{"compound": "TiGa3Si2", "space_group": "Pmma", "method": "r²SCAN", "magnetic moment per formula unit [μB]": 0.00}
{"compound": "LiNiFeO4", "space_group": "P2/m", "method": "r²SCAN", "net moment [μB/formula unit]": 0.00}
{"compound": "LaNi3", "space_group": "R-3m", "method": "r²SCAN", "remark": "the magnetic order is undecided", "net moment [μB/formula unit]": 0.29}
{"compound": "RbLuTe2", "space_group": "R-3m", "method": "r2SCAN+rVV10", "net magnetic moment [μB/formula unit]": 0.00}